Within r2SCAN+rVV10, KSn2Cl5 (I4/mcm) is found to have an average electron effective mass of 0.56 m0.

Within r2SCAN+rVV10, monoclinic SnSi₂Se₆ (C2/c, #15) is found to have an average Sn Bader charge of 1.26 e, an average Si Bader charge of 2.20 e and an average Se Bader charge of -0.94 e.

Within r2SCAN, the (110) facet of tetragonal intermetallic NbAu₄ (I4/m, #87) (13.5 Å thin film) is found to have a nearest-neighbor distance averaged over all atoms of 2.807 angstrom, a film thickness (nucleus to nucleus) of 12.42 angstrom and a smallest interatomic separation of 2.761 angstrom.

Within r2SCAN, cubic intermetallic YTiAl₄ (F4̄3m, #216) is found to have a volume per atom of 18 A^3/atom.

Within r2SCAN+rVV10, orthorhombic strontium arsenide (Sr₅As₄) (Cmce, #64) is found to have a lattice vibrational free energy at 50 K of 21 meV per atom, a lattice vibrational free energy at 100 K of 15 meV per atom, a lattice vibrational free energy at 200 K of -10 meV per atom, a lattice vibrational free energy at 298 K of -47 meV per atom, a lattice vibrational free energy at 600 K of -206 meV per atom and a lattice vibrational free energy at 1000 K of -475 meV per atom.

tetragonal Sr₂Ca₂As₂O (I4/mmm, #139) was studied in HSE06, where its calculated band gap equals 1.8 eV.

alpha-FeC₂O₄·2H₂O was studied in r2SCAN+U+rVV10 shifted to the HSE06 gap, where its absorption threshold for vertical transitions at α = 1 μm⁻¹ equals 4.23 eV, its calculated excess of the optical onset over the energy gap equals 1.41 eV, its absorption threshold for vertical transitions at α = 10 μm⁻¹ equals 5.66 eV, its direct absorption coefficient at 589 nm equals 0.00 per μm and its photovoltaic efficiency limit of a 0.5 μm film from direct optical transitions equals 0.7 %.

orthorhombic yttrium gold telluride (YAuTe₂) (Ima2, #46) was studied in r2SCAN+rVV10, where its average electron effective mass equals 0.16 m0.

rhombohedral intermetallic Ba₂Rh₃Sn (R3̄m, #166) was studied in r2SCAN, where its principal component of the electric field gradient at the tin site equals -11.8 ×10²¹ V/m² and its asymmetry parameter of the electric field gradient at Sn equals 0.00.

The (113) facet of orthorhombic barium gold telluride (BaAu₂Te₂) (Fmmm, #69) was studied in r2SCAN+rVV10 (remark: perhaps lowered by a distortion), where its E_surf equals 0.4 J/m2.

orthorhombic intermetallic Co₂Pd₃Fe (Pmm2, #25) (uniaxially strained by -0.5% along [001]) was studied in r2SCAN, where its mean density of states in a window of roughly ±0.2 eV centred on E_F equals 0.798 states/eV per atom, its spin polarization around the Fermi energy equals -68.67 % and its maximum site-projected spin moment equals 3.250 μ_B.

Within G0W0 with spin-orbit coupling, orthorhombic zirconium tin oxide (ZrSnO₄) (Cmmm, #65) is found to have a calculated band gap of 4.4 eV.